formula & symmetry & method & result \\
\hline
CdSSeZn & No. 26 & PBEsol & unit cell volume 187.3 Å³; number of formula units Z 2 \\
HfPd$_2$ & No. 139 & r²SCAN & unit cell volume 100.7 Å³; number of atoms in the cell 6 \\
CaCuFe$_4$O$_8$ & No. 160 & PET-OMat-S (machine-learned potential) & unit cell volume (hexagonal axes, Z = 3) 490.2 Å³ \\
Li$_3$Zn & No. 187 & HSE06 & unit cell volume 69.32 Å³; number of formula units Z 1 \\
Cs$_2$MgSe$_6$Y$_2$Zn & No. 38 & PBEsol & unit cell volume 716.5 Å³; number of formula units Z 2 \\
α-ZrSi & Pnma & PBEsol & unit cell volume 138.5 Å³; number of formula units Z 4 \\
LaEuTe4 & P4mm & r2SCAN+rVV10 & unit cell volume 188.6 Å³; number of formula units Z 1; volume per atom 31.44 Å³ \\
CsIn$_2$Sb$_2$ & No. 164 & r2SCAN+rVV10 & unit cell volume 187.6 Å³; number of formula units Z 1; volume per atom 37.52 Å³ \\